First-principles data

According to r²SCAN, Co2FeGe (P4/mmm) has a Co 3d electron count per atom (filled states) of 7.9, an EF-referenced center of mass of the occupied Co 3d partial DOS of -2.63 eV, a Fe 3d electron count per atom (filled states) of 6.6, an EF-referenced center of mass of the occupied Fe 3d partial DOS of -3.64 eV, a Ge 4s electron count per atom (filled states) of 1.4 and an EF-referenced center of mass of the occupied Ge 4s partial DOS of -10.19 eV.

At the r²SCAN level, MgCo (Fd-3m) shows a Co 3d electron count per atom (filled states) of 7.9 and an EF-referenced center of mass of the occupied Co 3d partial DOS of -2.60 eV.

According to r2SCAN+rVV10, SrPbCl4 (I4_1/amd) has a Pb 6s electron count per atom (filled states) of 2.0, a VBM-referenced center of mass of the occupied Pb 6s partial DOS of -5.65 eV, a Pb 6p electron count per atom (filled states) of 1.2, a Cl 3p electron count per atom (filled states) of 5.6 and a VBM-referenced center of mass of the occupied Cl 3p partial DOS of -1.49 eV.

According to r²SCAN, Ti2Ir5AlB2 (P4/mbm) has a Ti 3d electron count per atom (filled states) of 2.8, an EF-referenced center of mass of the occupied Ti 3d partial DOS of -3.10 eV, an Ir 5d electron count per atom (filled states) of 7.9, an EF-referenced center of mass of the occupied Ir 5d partial DOS of -4.37 eV, an Al 3p electron count per atom (filled states) of 2.3 and an EF-referenced center of mass of the occupied Al 3p partial DOS of -5.10 eV.

According to r2SCAN+rVV10, Rb2CaSnBr6 (P2_1/c) has a Rb 4p electron count per atom (filled states) of 6.0, a VBM-referenced center of mass of the occupied Rb 4p partial DOS of -9.83 eV, a Sn 5s electron count per atom (filled states) of 2.0, a VBM-referenced center of mass of the occupied Sn 5s partial DOS of -4.68 eV, a Sn 5p electron count per atom (filled states) of 1.4 and a Br 4p electron count per atom (filled states) of 5.6.

According to r²SCAN, Hf6VAs2 (P-62m) has an As 4p electron count per atom (filled states) of 3.7 and an EF-referenced center of mass of the occupied As 4p partial DOS of -4.26 eV.

At the r2SCAN+rVV10 level, C8H10Br2Cl4N6O2Pd (P-1) shows a Pd 4d electron count per atom (filled states) of 8.8, a VBM-referenced center of mass of the occupied Pd 4d partial DOS of -1.37 eV, a C 2p electron count per atom (filled states) of 2.1, a VBM-referenced center of mass of the occupied C 2p partial DOS of -6.15 eV, an O 2p electron count per atom (filled states) of 4.6 and a VBM-referenced center of mass of the occupied O 2p partial DOS of -3.39 eV.

At the r2SCAN+U+rVV10 level, LiMn3Al2O6(OH)6 (C2/m) shows a Mn 3d electron count per atom (filled states) of 4.8, a VBM-referenced center of mass of the occupied Mn 3d partial DOS of -4.62 eV, an Al 3p electron count per atom (filled states) of 0.7, a VBM-referenced center of mass of the occupied Al 3p partial DOS of -5.02 eV, an O 2p electron count per atom (filled states) of 5.0 and a VBM-referenced center of mass of the occupied O 2p partial DOS of -3.88 eV.

According to r2SCAN+rVV10, Sn2SiSe4 (P2_1/c) has a Sn 5s electron count per atom (filled states) of 1.9, a VBM-referenced center of mass of the occupied Sn 5s partial DOS of -5.52 eV, a Sn 5p electron count per atom (filled states) of 1.7, a Si 3p electron count per atom (filled states) of 2.3, a Se 4p electron count per atom (filled states) of 4.5 and a VBM-referenced center of mass of the occupied Se 4p partial DOS of -2.75 eV.

According to r²SCAN, La3Mg2Ag (Cmmm) has a La 5d electron count per atom (filled states) of 2.6, an EF-referenced center of mass of the occupied La 5d partial DOS of -1.27 eV, a La 4f electron count per atom (filled states) of 0.1, an EF-referenced center of mass of the occupied La 4f partial DOS of -0.85 eV, an Ag 4d electron count per atom (filled states) of 9.7 and an EF-referenced center of mass of the occupied Ag 4d partial DOS of -5.01 eV.

At the r²SCAN level, MgNbIr2 (P4/mmm) shows a Nb 4d electron count per atom (filled states) of 4.1, an EF-referenced center of mass of the occupied Nb 4d partial DOS of -3.37 eV, an Ir 5d electron count per atom (filled states) of 8.1 and an EF-referenced center of mass of the occupied Ir 5d partial DOS of -3.06 eV.

At the r²SCAN level, LaFe4Zn8 (I4/mmm) shows a Zn 3d electron count per atom (filled states) of 10 and an EF-referenced center of mass of the occupied Zn 3d partial DOS of -7.43 eV.

At the r2SCAN+rVV10 level, C16H14CdO7 (P-1) shows an O 2p electron count per atom (filled states) of 4.7 and a VBM-referenced center of mass of the occupied O 2p partial DOS of -4.77 eV.

According to r²SCAN, LaAl2 (P6/mmm) has a La 5d electron count per atom (filled states) of 2.1, an EF-referenced center of mass of the occupied La 5d partial DOS of -1.46 eV, a La 4f electron count per atom (filled states) of 0.1, an EF-referenced center of mass of the occupied La 4f partial DOS of -1.32 eV, an Al 3p electron count per atom (filled states) of 2.3 and an EF-referenced center of mass of the occupied Al 3p partial DOS of -1.98 eV.

At the r²SCAN level, Zr8C3O2 (C2/m) shows a Zr 4d electron count per atom (filled states) of 2.9, an EF-referenced center of mass of the occupied Zr 4d partial DOS of -2.35 eV, a C 2p electron count per atom (filled states) of 3.2, an EF-referenced center of mass of the occupied C 2p partial DOS of -3.29 eV, an O 2p electron count per atom (filled states) of 4.9 and an EF-referenced center of mass of the occupied O 2p partial DOS of -6.63 eV.

At the r²SCAN level, ErCuIn (P-62m) shows an Er 5d electron count per atom (filled states) of 2.2, an EF-referenced center of mass of the occupied Er 5d partial DOS of -2.21 eV, a Cu 3d electron count per atom (filled states) of 9.7, an EF-referenced center of mass of the occupied Cu 3d partial DOS of -3.36 eV, an In 5s electron count per atom (filled states) of 1.1 and an EF-referenced center of mass of the occupied In 5s partial DOS of -6.00 eV.

At the r2SCAN+U level, K4CdNp3O12 (Im-3m) shows a Np 5f electron count per atom (filled states) of 3.6, a VBM-referenced center of mass of the occupied Np 5f partial DOS of -1.46 eV, an O 2p electron count per atom (filled states) of 4.7 and a VBM-referenced center of mass of the occupied O 2p partial DOS of -2.11 eV.

According to r²SCAN, Ca3MgZn3 (P2_1/m) has a Zn 3d electron count per atom (filled states) of 10 and an EF-referenced center of mass of the occupied Zn 3d partial DOS of -7.39 eV.

According to r2SCAN+rVV10, C19H13CoNO5 (C2/c) has a N 2p electron count per atom (filled states) of 2.2, a VBM-referenced center of mass of the occupied N 2p partial DOS of -7.85 eV, a H 1s electron count per atom (filled states) of 0.7, a VBM-referenced center of mass of the occupied H 1s partial DOS of -7.11 eV, a Co 3d electron count per atom (filled states) of 7.2 and a VBM-referenced center of mass of the occupied Co 3d partial DOS of -1.85 eV.

At the r²SCAN level, La2CuAl7 (P-4m2) shows an Al 3p electron count per atom (filled states) of 2.2 and an EF-referenced center of mass of the occupied Al 3p partial DOS of -3.31 eV.

According to r²SCAN, La4PtSn8 (Pmm2) has a Sn 5s electron count per atom (filled states) of 1.4, an EF-referenced center of mass of the occupied Sn 5s partial DOS of -7.05 eV, a Sn 5p electron count per atom (filled states) of 2.6 and an EF-referenced center of mass of the occupied Sn 5p partial DOS of -2.19 eV.

At the r²SCAN level, Ba2Pd6GeTe (C2/m) shows a Ge 4p electron count per atom (filled states) of 3.0, an EF-referenced center of mass of the occupied Ge 4p partial DOS of -3.28 eV, a Te 5s electron count per atom (filled states) of 1.7, an EF-referenced center of mass of the occupied Te 5s partial DOS of -12.58 eV, a Te 5p electron count per atom (filled states) of 4.5 and an EF-referenced center of mass of the occupied Te 5p partial DOS of -4.24 eV.

According to r2SCAN+U, LiFe(HPO3)2 (I-42d) has a Fe 3d electron count per atom (filled states) of 5.6, a VBM-referenced center of mass of the occupied Fe 3d partial DOS of -5.56 eV, a H 1s electron count per atom (filled states) of 1.0, a VBM-referenced center of mass of the occupied H 1s partial DOS of -3.57 eV, a P 3p electron count per atom (filled states) of 1.4 and a VBM-referenced center of mass of the occupied P 3p partial DOS of -5.13 eV.

At the r²SCAN level, ScCoBi (F-43m) shows a Bi 6p electron count per atom (filled states) of 3.8 and an EF-referenced center of mass of the occupied Bi 6p partial DOS of -3.30 eV.